RbNaSnF₆ (space group Pbcn) by r2SCAN meta-GGA => distance to the convex hull 1 meV/atom, cohesive energy 4.12 eV/atom, crystal density 3.92 g/cm^3, formation energy with SOC -2.965 eV/atom
SrNi₃Au₂ (space group P6/mmm) by r2SCAN meta-GGA => Ni 3d PDOS per atom integrated over occupied states 8.9, barycentre of the filled part of the Ni 3d band referenced to the Fermi energy -1.50 eV, Au 5d PDOS per atom integrated over occupied states 9.7, barycentre of the filled part of the Au 5d band referenced to the Fermi energy -5.02 eV
CaPdAs₂ (001) (space group Cmcm), 6.9 Å film by DFT (PBEsol) => average DOS within approximately ±0.2 eV of the Fermi level 0.528 states/eV per atom
Fm3̄m HfO₂ (111) with an I4̄2m Ag₂BaGeS₄ (110) overlayer by r²SCAN+rVV10 => W_sep 0.55 J m⁻², minimum interfacial distance 2.25 angstrom, interfacial dipole energy -0.23 eV
Ag2MgGeS4 (space group I-4) by r2SCAN meta-GGA => distance to the convex hull 3 meV/atom, cohesive energy 3.55 eV/atom, crystal density 4.09 g/cm^3
inverse spinel magnesium indium oxide (space group P4₁22), at 600 K by r2SCAN meta-GGA => phonon thermal conductivity (κ_ph) 6.8 W/m-K, isotopically pure lattice thermal conductivity 6.8 W/m-K, lattice thermal conductivity of a polycrystal with 100 nm grains 3.6 W/m-K, lattice heat diffusivity 2.2 mm²/s, isochoric volumetric heat capacity 3.09 MJ/(m³ K), heat-capacity-weighted anharmonic linewidth (% of frequency) 2.9
Ru₂Rh₂Pt (space group P3̄m1) by r2SCAN meta-GGA => average atomic basin volume of ruthenium from Bader analysis 13.3 Å^3, average atomic basin volume of rhodium from Bader analysis 13.8 Å^3, average atomic basin volume of platinum from Bader analysis 15.7 Å^3
NaAgTe (space group F4̄3m) by AK13 => harmonic average of the effective mass of holes over crystal directions 0.438 m_e
ZrV₅Ga₂N₂ (space group Amm2) by PET-OMat-S (machine-learned potential) => formation energy per atom -0.73 eV/atom
LiLa₂MoO₆ (space group P2₁/c) by r²SCAN+U => one-dimensional rms displacement of Li atoms at 0 K 0.091 angstrom, one-dimensional rms displacement of La atoms at 0 K 0.035 angstrom, one-dimensional rms displacement of Mo atoms at 0 K 0.032 angstrom, one-dimensional rms displacement of O atoms at 0 K 0.059 angstrom
Zn₂Cd₂OTe₃ (space group C2) by HSE06 hybrid DFT => lowest optical phonon frequency at Γ (imaginary shown as negative) 48.14 1/cm
SrPtAl2Si (space group I4mm), neutral Sr interstitial, 25-atom cell by r2SCAN meta-GGA => maximum change in position of a host atom 0.849 angstrom
Zn₂TiON₂ (space group Cmc2₁) by r2SCAN meta-GGA => refractive index for light polarized along the a axis 2.599, n_b 2.339, refractive index for light polarized along the c axis 2.318
tetragonal PbVO₃ by r²SCAN+U => magnetic moment 0.00 μB/atom
Hf6Ti6AlIn3 (space group Fmm2) by MS-PBEl (remark: doubtful: it includes the strain energy of another functional's geometry) => formation energy per atom -0.16 eV/atom
BaGa₂Ge₂O₈ (space group P2₁/c), Co(Ga), site 4e at 0.43 0.08 0.73 by r²SCAN with HSE06 band edges (remark: further charges may be stable) => (+/0) level relative to the valence band maximum 1.76 eV, (+/0) level's depth below the conduction band minimum 3.56 eV, (0/-) level relative to the valence band maximum 3.57 eV, (0/-) level's depth below the conduction band minimum 1.75 eV
argyrodite Ag₈GeS₆ by r2SCAN meta-GGA => distance to the convex hull 0.0 meV/atom, cohesive energy 3.20 eV/atom, crystal density 6.20 g/cm^3 [experiment: density 6.25 g/cm³ (argyrodite, synthetic, tin-free)]
Cu₄Si₂S₄TeSe (space group Cm) by PBEsol+D3(BJ) (remark: doubtful) => electron effective mass 0.30 m_e
Zr₃Pd₄Bi₂Sb₂ (101) (space group I4̄2m), top layer Bi, then Pd, from the bulk band edges by r2SCAN meta-GGA => surface IP 4.52 eV
LiCoBr₃ (space group Ama2) by r²SCAN+U+rVV10 => nearest-neighbour bond length d(Co–Br) 2.38 angstrom, nearest-neighbour bond length d(Li–Br) 2.64 angstrom
Ti2Al5 (space group C2/m), (100) surface, 5.7 Å film by PBEsol+DMFT => maximum PM-phase persistent d-shell moment 0.591 μB, maximum equal-time d-shell moment 1.787 μB, effective mass enhancement 1.363
Ti₅Ru₄Zn (space group P4/mmm) by r2SCAN meta-GGA => formation energy per atom -0.71 eV/atom
Mg₂Mn₃TiS₈ (space group C2/m) by r2SCAN meta-GGA => electric field gradient V_zz at Mg 0.45 ×10²¹ V/m², EFG asymmetry parameter η at the Mg site 0.44, magnitude of the Mg quadrupole coupling constant 2.19 MHz, highest zero-field quadrupole resonance frequency of the Mg nuclei 0.634 MHz, electric field gradient V_zz at Ti -2.28 ×10²¹ V/m², EFG asymmetry parameter η at the Ti site 0.12
Ba₂ZnP₂ (space group Ibam) by r²SCAN+rVV10 => shear modulus of elasticity 22.8 GPa, tensile modulus 58.9 GPa, transverse contraction ratio 0.29, crystal density 4.73 g/cm^3, bulk modulus 46.6 GPa, universal anisotropy index A^U 0.48
Rb₂YGaCl₆ (space group R3̄) by r²SCAN+rVV10 => electric field gradient V_zz at Ga 1.03 ×10²¹ V/m², EFG asymmetry parameter η at the Ga site 0.00, magnitude of the Ga quadrupole coupling constant 4.26 MHz, highest zero-field quadrupole resonance frequency of the Ga nuclei 2.13 MHz, electric field gradient V_zz at Cl 4.13 ×10²¹ V/m², EFG asymmetry parameter η at the Cl site 0.16
Cu2SO4 (space group P2/c) by DFT-LDA (remark: doubtful: it includes the strain energy of another functional's geometry) => formation energy per atom -1.03 eV/atom [experiment: Cu2SO4 (Fddd): formation enthalpy -179.6 kcal/mol, or -1.113 eV/atom (298 K)]
Y₈SnSb₃Te₄ (space group R3̄m) by r²SCAN+rVV10 => bulk modulus B 64 GPa
ScGaO₃ (space group P6₃cm) by r2SCAN meta-GGA (remark: signs depend on the cell's orientation) => electronic contribution to the Pockels coefficient r33 -0.28 pm/V, electronic contribution to the Pockels coefficient r51 0.14 pm/V, electronic contribution to the Pockels coefficient r13 0.14 pm/V
Y₂Ti₄Ga₃N₃ (space group C2/c) by r2SCAN meta-GGA => mean atomic volume 14.5 Å^3/atom
RuSn2 (space group Fm-3m) by HSE12s => average DOS within approximately ±0.2 eV of the Fermi level 0.626 states/eV per atom, mean carrier speed at the Fermi energy 7.199 10⁵ m/s, G_Hill 31.60 GPa, polycrystalline Young's modulus (Hill) 87.56 GPa, elastic stiffness constant C11 172.5 GPa, elastic stiffness constant C12 104.8 GPa
LiFeSnPbO6 (space group R3) by DFT (PBEsol) => formation energy per atom -1.49 eV/atom
Ca₈AgSn₂ (space group C2/m) by r2SCAN meta-GGA => Fermi-level DOS projected onto Ca 3d orbitals (per eV per Ca atom) 0.43, Fermi-level DOS projected onto Ag 4d orbitals (per eV per Ag atom) 0.056, Fermi-level DOS projected onto Sn 5s orbitals (per eV per Sn atom) 0.010, Fermi-level DOS projected onto Sn 5p orbitals (per eV per Sn atom) 0.13